| compound | space group | theory | result |
|---|---|---|---|
| Hf2Pb2CGe3 | No. 25 | PBEsol | cell volume 201.7 Å³; number of formula units Z 1 |
| RhCo | No. 227 | PBE | cell volume (Z = 16) 409.7 Å³ |
| CdHgSeTe | No. 119 | PET-OMAD-S (machine-learned potential) | cell volume 1005 Å³; number of formula units Z 8 |
| Fe2P-type Pt2Ge | - | MACE-MPA-0 (machine-learned potential) | cell volume (9 atoms) 141.5 Å³ |
| Yb2NbAsO8 | No. 119 | MACE-MPA-0 (machine-learned potential) | cell volume 358.2 Å³; number of atoms in the cell 24 |
| HfMoCP | No. 156 | PBEsol | cell volume (4 atoms) 53.69 Å³ |
| Ti4Nb3MoN4 | No. 107 | r2SCAN | cell volume 301.1 Å³; number of atoms in the cell 24 |
| BaPbZr2O6 | No. 123 | WC | cell volume 144.9 Å³; number of atoms in the cell 10 |
| Sr2Zn3O5 | No. 38 | HSE06 | cell volume (Z = 2) 292.8 Å³ |
| FeSn(BO3)2 | P-1 | r2SCAN+U | cell volume (Z = 1) 98.70 Å³ |
| Pb2Re2O9 | P-1 | r2SCAN | cell volume 486.5 Å³; number of formula units Z 2 |
| CuAlSnO4 | No. 74 | LDA | cell volume (28 atoms) 301.1 Å³; volume per atom 10.76 Å³ |
| Zr3Ga | No. 194 | HSE06 | cell volume (8 atoms) 165.4 Å³ |
| FePtCu2 | No. 25 | r2SCAN | cell volume 51.24 Å³; number of atoms in the cell 4 |
| Ta3Os | Pm-3n | PET-OMat-S (machine-learned potential) | cell volume (8 atoms) 138.5 Å³; volume per atom 17.32 Å³ |
| FeNi7Ge4O16 | No. 2 | PBE+U | cell volume (Z = 1) 310.2 Å³ |
| VOBr3 | No. 39 | vdW-DF3-opt1 | cell volume (20 atoms) 587.2 Å³ |
| Cu2HgSiS2Te2 | No. 42 | r2SCAN | cell volume 755.9 Å³; number of atoms in the cell 32 |
| Mn(IO3)F | Pnma | r2SCAN | cell volume (24 atoms) 373.0 Å³ |
| Ti2WC2Si | No. 187 | PBEsol | cell volume 140.2 Å³; number of atoms in the cell 12 |
| In4BiSb3 | No. 215 | GAM | cell volume 318.5 Å³; number of atoms in the cell 8 |
| Ag3PdCu2Sn2 | Amm2 | HISS | cell volume (Z = 2) 270.8 Å³; volume per atom 16.92 Å³ |
| ZnSO4 | Pnma | r2SCAN+rVV10 | cell volume 269.3 Å³; number of atoms in the cell 24 |
| Mg3Ga2Te4O18 | No. 155 | r2SCAN | cell volume (hexagonal axes) 902.3 Å³; number of atoms in the cell 81; volume per atom 11.14 Å³ |
| Ru2SiB2 | No. 139 | r2SCAN | cell volume (10 atoms) 103.3 Å³; volume per atom 10.33 Å³ |
| ScGa2 | No. 191 | r2SCAN | cell volume (3 atoms) 52.54 Å³ |
| In2AlGaSb2As2 | No. 42 | MACE-MPA-0 (machine-learned potential) | cell volume 948.2 Å³; number of atoms in the cell 32 |
| Ca5Si2N6 | No. 15 | r2SCAN | cell volume (52 atoms) 737.4 Å³ |
| TaW3B4 | No. 25 | r2SCAN | cell volume (Z = 1) 84.40 Å³ |
| NbPdTe5 | No. 63 | r2SCAN+rVV10 | cell volume (Z = 4) 784.0 Å³ |
| Cs2UO2Cl4 | No. 12 | PBEsol | cell volume (18 atoms) 515.5 Å³; volume per atom 28.64 Å³ |
| In3AlAs3Sb | No. 25 | PBEsol | cell volume 225.2 Å³; number of formula units Z 1 |